DFT results

Formula & Space group & Case & Method & Remark & Result \\
\hline
AgRuF5 & C2/c & - & r²SCAN & without LO-TO splitting & highest zone-center phonon frequency 598 cm⁻¹ \\
Hf$_3$SnO$_8$ & P2 & temp. 300 K & r²SCAN & - & frequency below which heat is carried in 100 nm grains (50%) 87 cm-1; frequency below which heat is carried in 100 nm grains (90%) 291 cm-1 \\
BaCu4N2 & P-1 & - & r²SCAN & - & density 6.76 g/cm³; energy above competing phases 59 meV/atom; cohesive energy 4.12 eV/atom; states at Fermi level 0.29 per eV per atom \\
CsPd$_2$O$_3$ & R$\bar{3}$m & - & HSE06 & - & formation energy -0.78 eV per atom \\
Ca3Si2P4 & P21/c & - & r2SCAN + spin-orbit coupling & - & valence spin splitting 0.00 meV; valence spin splitting coefficient α 0.00 eV Å; conduction spin splitting 0.00 meV; conduction spin splitting coefficient α 0.00 eV Å \\
V$_x$Cr$_{1-x}$O$_2$ (x = 0.5) & Cmmm & random solid solution & r2SCAN+U & The cell didn't keep the structure that is given, since the atoms of one kind of site moved 0.22 Å together, so its values are those of a distorted form & mean lengths of the given structures bonds (V–O) 1.90 Å; mean lengths of the given structures bonds (Cr–O) 1.96 Å \\
RuTeSe & P213 & - & r²SCAN & - & rms displacement along one axis at 298 K (Ru) 0.055 Å; rms displacement along one axis at 298 K (Te) 0.058 Å; rms displacement along one axis at 298 K (Se) 0.061 Å \\
C24H38Br2NiO2P2 & P-1 & - & r2SCAN+rVV10 shifted to the HSE06 gap & - & refractive index at 589 nm (at 46° from a) 1.68; refractive index at 589 nm (at 19° from b) 1.77; refractive index at 589 nm (at 28° from c) 1.82 \\